When MgMn2Fe2P4O16 [P1] is calculated with r²SCAN+U shifted to the HSE06 gap, the calculated onset above band gap is 0.03 eV, the onset of direct absorption at 10 per μm is 0.97 eV, the direct absorption at 589 nm is 5.2 per μm and the efficiency of an ideal solar cell 0.5 μm thick by direct absorption is 22.0 %.
When PuCrZnO6 [P-31c] is calculated with r²SCAN shifted to the HSE06 gap, the calculated onset above band gap is 0.05 eV, the onset of direct absorption at 10 per μm is 1.82 eV, the direct absorption at 589 nm is 24 per μm and the efficiency of an ideal solar cell 0.5 μm thick by direct absorption is 26.2 %.
We ran r²SCAN+rVV10 shifted to the HSE06 gap on Ba2AgN [R3m] and found that its calculated onset above band gap is 0.22 eV, its onset of direct absorption at 10 per μm is 1.31 eV, its direct absorption at 589 nm is 32 per μm and its efficiency of an ideal solar cell 0.5 μm thick by direct absorption is 22.5 %.
When Ca3P2S8 [P-3m1] is calculated with r²SCAN shifted to the HSE06 gap, the calculated onset above band gap is 1.05 eV, the onset of direct absorption at 10 per μm is 4.15 eV, the direct absorption at 589 nm is 0.00 per μm and the efficiency of an ideal solar cell 0.5 μm thick by direct absorption is 1.6 %.
We ran r²SCAN shifted to the HSE06 gap on Ba2PN3 [Cmce] and found that its calculated onset above band gap is 0.09 eV, its onset of direct absorption at 10 per μm is 3.68 eV, its direct absorption at 589 nm is 0.00 per μm and its efficiency of an ideal solar cell 0.5 μm thick by direct absorption is 10.3 %.
When TiThCeN4 [Cmcm] is calculated with r²SCAN shifted to the HSE06 gap, the calculated onset above band gap is 0.08 eV, the onset of direct absorption at 10 per μm is 1.28 eV, the direct absorption at 589 nm is 24 per μm and the efficiency of an ideal solar cell 0.5 μm thick by direct absorption is 30.7 %.
When K2Rb2OAt2 [I4/mmm] is calculated with r²SCAN+rVV10 shifted to the HSE06 gap, the calculated onset above band gap is 0.20 eV, the onset of direct absorption at 10 per μm is 4.60 eV, the direct absorption at 589 nm is 0.50 per μm and the efficiency of an ideal solar cell 0.5 μm thick by direct absorption is 15.5 %.
When Mo2WS6 [P-6m2] is calculated with r²SCAN+rVV10 shifted to the HSE06 gap, the calculated onset above band gap is 0.68 eV, the onset of direct absorption at 10 per μm is 2.27 eV, the direct absorption at 589 nm is 0.76 per μm and the efficiency of an ideal solar cell 0.5 μm thick by direct absorption is 13.7 %.
When C12H14N2O3 [P-1] is calculated with r²SCAN+rVV10 shifted to the HSE06 gap, the calculated onset above band gap is 0.03 eV, the onset of direct absorption at 10 per μm is 2.77 eV, the direct absorption at 589 nm is 0.00 per μm and the efficiency of an ideal solar cell 0.5 μm thick by direct absorption is 7.5 %.
When Zr2SeS3 [C2/m] is calculated with r²SCAN+rVV10 shifted to the HSE06 gap, the calculated onset above band gap is 0.73 eV, the onset of direct absorption at 10 per μm is 2.23 eV, the direct absorption at 589 nm is 2.0 per μm and the efficiency of an ideal solar cell 0.5 μm thick by direct absorption is 14.7 %.
We ran r²SCAN+rVV10 shifted to the HSE06 gap on CeSr3Na2S6 [C2/m] and found that its calculated onset above band gap is 0.23 eV, its onset of direct absorption at 10 per μm is 2.74 eV, its direct absorption at 589 nm is 0.00 per μm and its efficiency of an ideal solar cell 0.5 μm thick by direct absorption is 10.0 %.
When La2BaS4 [Pnma] is calculated with r²SCAN+rVV10 shifted to the HSE06 gap, the calculated onset above band gap is 0.54 eV, the onset of direct absorption at 10 per μm is 3.71 eV, the direct absorption at 589 nm is 0.00 per μm and the efficiency of an ideal solar cell 0.5 μm thick by direct absorption is 2.5 %.